Calculated properties

With HSE06 hybrid DFT, we obtain for orthorhombic SrCaHg [Pnma] a volume of the unit cell of 433.3 Å³ and a number of formula units Z of 4.
Calculations on rhombohedral Na3Li(SO4)2·6H2O [R3c] with PBE+D3 yield a volume of the unit cell (hexagonal axes) of 1845 Å³ and a number of formula units Z of 6.
Calculations on cubic PtInSn [F-43m] with PET-OMAD-S (machine-learned potential) yield a volume of the unit cell (12 atoms) of 261.4 Å³.
Calculations on SbGaCl6 [C2] with rev-vdW-DF2 yield a volume of the unit cell (16 atoms) of 420.4 Å³.